DFT results

## Ba2Pd6CuGe [C2/m]
r2SCAN meta-GGA results
real dielectric function ε1(633 nm): 1.6
ε2 at 633 nm: 20